## CsSiPTe (Cc, No. 9)
r2SCAN+rVV10 results
net magnetic moment: 0.00 μB per atom

## Na2ZnSiS4 (Pna21, No. 33)
HSEsol results
net magnetic moment: 0.00 μB per atom

## WNi6Al (P4/mmm)
DFT-r2SCAN results
net magnetic moment: 0.00 μB per atom

## Ba2Mg14Al3 (R-3m, No. 166)
DFT-r2SCAN results
net magnetic moment: 0.00 μB per atom

## BaCaGa4O8 (Imm2, No. 44)
DFT-r2SCAN results
net magnetic moment: 0.00 μB per atom

## NaTaB2O6 (Pmn21, No. 31)
DFT-HSE06 results
net magnetic moment: 0.00 μB per atom

## Co2CO (P-6m2, No. 187)
PBEsol+U results
net magnetic moment: 0.89 μB per atom

## La2NiIrSi2 (Imm2, No. 44)
DFT-PBEsol results
net magnetic moment: 0.00 μB per atom

## lutetium oxysulphate (C2/c, No. 15)
DFT-r2SCAN results
net magnetic moment: 0.00 μB per atom

## KVO2(OH)2 (Fdd2)
DFT-r2SCAN results
net magnetic moment: 0.00 μB per atom

## cubic thallium monoiodide
r2SCAN+rVV10 results
net magnetic moment: 0.00 μB per atom

## Sr3Ho2O6 (R-3c, No. 167)
DFT-HSE06 results
remark: 4f moments left out
net magnetic moment: 0.00 μB per atom